Computed values

| Crystal | Symmetry | Theory | Remark | Result |
|---|---|---|---|---|
| Si2H6IBr | P21 | r²SCAN+D4 | - | total spin moment 0.00 μB per formula unit |
| LiTbSe₂ | R3̄m | r2SCAN | 4f moments left out | total spin moment 0.00 μB/formula unit |
| Rb₂RhH₅ | P4/mmm | r2SCAN | - | magnetic moment 0.00 μB per formula unit |
| NaSiAsO₅ | C2/c | r2SCAN | - | net moment per formula unit 0.00 μB |
| Sr2MnTiO6 | Fm-3m | PBE | - | total spin moment 0.00 μB per formula unit |
| MgCu2-type TmPt₂ | - | HSE06+D3 | 4f moments left out | net moment per formula unit 0.00 μB |
| Mn₂Fe₄Al₃In₃ | I4/mmm | r2SCAN | doubtful: it relaxed to a cell whose proportions differ from the given one's by over 8%; another spin order may be lower | net magnetic moment 16.72 μB/formula unit |
| Nd2Mo3O12 | Pbcn | r2SCAN | 4f moments left out | net magnetic moment per f.u. 0.00 μ_B |
| Ho₆BeS₅ | C2/m | r2SCAN | 4f moments left out | net magnetic moment per f.u. 0.00 μ_B |
| NaLiTe | P4/nmm | r2SCAN | - | magnetic moment per formula unit 0.00 μB |
| CaInO₂Cl | C2/m | r2SCAN | - | magnetic moment 0.00 μB/formula unit |
| Na2ZnSn2As4 | P-4m2 | r²SCAN+rVV10 | - | total spin moment 0.00 μB/formula unit |
| K3Mn5Al2Ge2O18 | P1 | r²SCAN+rVV10 | - | total magnetic moment per formula unit 0.00 μB |
| BaCu₆P₂ | P4/mmm | r2SCAN | - | net magnetic moment 0.00 μB per formula unit |
| Ba₃GeI₂ | C2/m | HSE06 | - | total spin moment per formula unit 0.00 μB |
| MnSe | P4/nmm | LDA | other calculations of this phase find no net moment | total spin moment 1.21 μB per formula unit |
| La₂BeSi₃O₁₀ | P3₂ | r2SCAN | - | magnetic moment per formula unit 0.00 μB |
| ScMnCuPt | F4̄3m | PBEsol | another spin order may be lower | magnetic moment per formula unit 4.15 μB |
| LaVSe₄ | P2/m | rVV10 | another spin order may be lower | total spin moment per formula unit 1.51 μB |
| ZrFeZn5 | P4/mmm | PBEsol | another spin order may be lower | net moment 2.01 μB/formula unit |
| InTa₃N₆ | Ibca | r2SCAN | - | total magnetic moment 0.00 μB per formula unit |
| TlCu₄Se₃ | P4/mmm | r2SCAN | - | magnetic moment 0.00 μB/formula unit |
| Hf4C2N | C2/m | r2SCAN | - | total magnetic moment 0.00 μB/formula unit |
| CrSiAs | C2/m | r2SCAN | the magnetic order is undecided | total magnetic moment 0.52 μB/formula unit |